GaAl4Sb5 (gallium aluminum antimonide) (Imm2, orthorhombic), 300 K; r2SCAN+rVV10; frequency at 50% cumulative lattice thermal conductivity for 100 nm grains 70 cm-1; frequency at 90% cumulative lattice thermal conductivity for 100 nm grains 121 cm-1
HgCdTe2 (001) [zincblende (100)]/InGaO3 (10-12) heterostructure; r2SCAN+rVV10 with HSE06 band edges; valence band offset of HgCdTe2 with respect to InGaO3 3.06 eV; conduction band offset of HgCdTe2 with respect to InGaO3 0.198 eV
chalcopyrite MgGeP2, carbon incorporated on the phosphorus sublattice; HSE06 hybrid DFT; (0/-) CTL above the VBM 0.31 eV; (0/-) CTL below the CBM 1.80 eV
NiPO4 (Cmcm, orthorhombic); r2SCAN meta-GGA; Curie temperature 95 K; T_MFA 147 K; TCW 147 K; spin-wave bandwidth 74 meV
ZrSi2C3 (Imm2, orthorhombic), uniaxial [010] strain of +3%; vdW-DF; cell volume per atom 12.8 Å3/atom
Ca2PI (R-3m, rhombohedral), 300 K; r2SCAN+rVV10; lattice thermal conductivity κL of an individual 100 nm crystallite along the a axis 2.9 W m-1 K-1; b-axis κph within one 100 nm crystallite 2.9 W m-1 K-1; lattice thermal conductivity along the c axis within a single 100 nm grain 1.2 W m-1 K-1
ZrIr2SiGe (I4mm, tetragonal), uniaxial ε_[001] = -4.5%, ε⊥ = 0; r2SCAN meta-GGA; theoretical band gap 0.00 eV
CdAl4Sb4S (R3m, rhombohedral), selenium incorporated on the antimony sublattice (site 3 of 4), site fraction 1/16; DFT (PBEsol) (remark: doubtful: the moment doesn't fit the electron count, so bands are partly filled on this k-mesh); total magnetization of the cell 0.555 μ_B; maximum atom-resolved spin moment 0.018 μ_B
MgO (Fm-3m), Li on Mg's site next to a vacancy of Mg; HSE06 hybrid DFT (remark: the host may rearrange around Li_Mg–v_Mg(+1)); pair binding energy (energy cost of separating the pair) for Fermi level at the valence band maximum 1.10 eV
ZrNb3C2N2 (Pmmm, orthorhombic); WC; density of electronic states g(E) within roughly 0.2 eV on either side of the Fermi level 0.386 states/eV per atom
ZrTaC2 (zirconium tantalum carbide) (R-3m, rhombohedral); r2SCAN meta-GGA; Vzz(Zr) 0.89 ×10²¹ V/m²; EFG asymmetry parameter η at the Zr site 0.00; unsigned quadrupole coupling constant (QCC) of Zr 3.79 MHz; highest nuclear quadrupole resonance frequency of zirconium 1.14 MHz; Vzz(Ta) -4.90 ×10²¹ V/m²; EFG asymmetry parameter η at the Ta site 0.00
RbPb2YF8 (rubidium lead yttrium fluoride) (Pmmm, orthorhombic); r2SCAN meta-GGA; hole effective mass along b 1.9 m_0; mh* (∥ c) 2.1 m_0; hole effective mass along the a axis 4.1 m_0
CsGdCdSe3 (cesium gadolinium cadmium selenide) (Cmcm, orthorhombic); r2SCAN meta-GGA; heat of formation -1.60 eV/atom
Ag4MnO3S (P1); r2SCAN+rVV10; volumetric mass density 7.04 g/cm³; ΔE vs. competing phases 69 meV per atom; E_coh 3.97 eV/atom; DOS(EF) 0.11 per eV per atom
Zn2TeSe (Cm, monoclinic), tellurium-on-selenium antisite, at (0.93, 0, 0.29) on Wyckoff site 2a, growth optimized to form this defect; r2SCAN+rVV10 with HSE06 band edges; formation energy (EF = Eg/2) -0.07 eV
Lu2PoS2 (Immm); HSE06 hybrid DFT; theoretical smallest valence-to-conduction band separation at the same k-point 2.40 eV; theoretical Eg^SOC 1.62 eV; theoretical smallest direct gap including spin–orbit coupling (SOC) 2.17 eV
Ba2YMoO6 (barium yttrium molybdenum oxide) (P-1, triclinic); r2SCAN+U; heat of formation -3.09 eV/atom
CaCu2In (Pnma); r2SCAN meta-GGA; shortest Cu–Cu bond length 2.45 Å; distance between the nearest copper and indium atoms 2.59 Å; distance between the nearest calcium and copper atoms 3.09 Å
Sr2DyNbO6 (strontium dysprosium niobium oxide) (P21/c, monoclinic), lithium incorporated on the strontium sublattice; r2SCAN with HSE06 band edges; emission FWHM at 300 K for electron capture in charge state 0 0.72 eV
CuGaP2Se6 (P-31c, trigonal), in the unit cell of AgGaP2Se6; GW (G₀W₀@HSE06); theoretical band gap 1.30 eV
intermetallic MnPt2 (I41/amd, tetragonal); r2SCAN meta-GGA; maximum on-site magnetic moment 4.06 μ_B; spontaneous magnetization 0.00 T; absolute DOS spin polarization at EF 0.00 %; lowest energy among non-FM spin configurations, referenced to FM -94 meV per magnetic atom
intermetallic Mn6RuIr (P4/m, tetragonal); r2SCAN meta-GGA; plasma frequency 3.39 eV; Fermi velocity vF (rms) 3.17 ×10⁵ m/s; interconnect figure of merit ρλ 14.7 ×10⁻¹⁶ Ω m²; smallest intraband plasma frequency 3.32 eV; largest principal value of ωp 3.52 eV; resistivity–mean free path product along the best axis 13.7 ×10⁻¹⁶ Ω m²
intermetallic Ba2Sr2Ca (Immm, orthorhombic); r2SCAN meta-GGA; magnetic moment at the Ca site 0.06 μ_B
CrRh2Zn (P4/mmm); r2SCAN meta-GGA; heat of formation -0.31 eV/atom
Ni8RhS8 (nickel rhodium sulfide) (Fm-3m, cubic); r2SCAN meta-GGA; perceptual lightness L* 80; colour parameter a* -4; b* value 5; C* value in CIELAB color space 6
GaPO3S (P1); r2SCAN meta-GGA; hole eff. mass (15° from c) 2.8 m_0; hole effective mass mh* at 14° to the [110] axis 4.2 m_0; hole effective mass mh* at 17° to the [1−1−1] axis 28 m_0
PdSb2 (palladium antimonide) (Pa-3, cubic), valence-band holes; r2SCAN + spin-orbit coupling (remark: The undoped crystal's own electrons and holes change the coefficient by 10 μV/K or more up to 10²¹ per cm³ at 300 K, up to 10²¹ at 600 K and up to 10²¹ at 900 K, and the second set's often at heavier doping and lower temperature too. Those values hang on the overlap, and on giving electrons and holes the same relaxation time. HSE06 gives these bands no gap); Seebeck coefficient α for a doping density of 1e+18/cm³ at 300 K 21 uV/K; Seebeck coefficient α for a doping density of 1e+19/cm³ at 300 K 21 uV/K; Seebeck coefficient α for a doping density of 1e+20/cm³ at 300 K 21 uV/K; Seebeck coefficient α for a doping density of 1e+21/cm³ at 300 K 18 uV/K
Hg2SiTe4 (I-4, tetragonal); HSE06 hybrid DFT; theoretical band gap 1.26 eV
LaZr4Se8 (lanthanum zirconium selenide) (R-3m, rhombohedral); r2SCAN+rVV10; orbital-resolved DOS at EF for La 5d (eV⁻¹ per La atom) 0.28; orbital-resolved DOS at EF for La 4f (eV⁻¹ per La atom) 0.13; orbital-resolved DOS at EF for Zr 4d (eV⁻¹ per Zr atom) 0.80; orbital-resolved DOS at EF for Se 4p (eV⁻¹ per Se atom) 0.090
LaIr2SnAs (P4/nmm); r2SCAN meta-GGA; bulk elastic modulus 146 GPa
Cs8Ga11Cl (cesium gallium chloride) (R-3c, rhombohedral); HSE06 hybrid DFT; theoretical smallest valence-to-conduction band separation at the same k-point 1.36 eV; theoretical Eg^SOC 1.25 eV
Mg4VO5 (magnesium vanadium oxide) (I4/m, tetragonal); HSE06 hybrid DFT; cell volume per atom 9.4 Å3/atom